Simulation summary

Formula  Symmetry  Functional  Volume per atom [Å^3/atom]
VCuAl  No. 129  PBEsol  13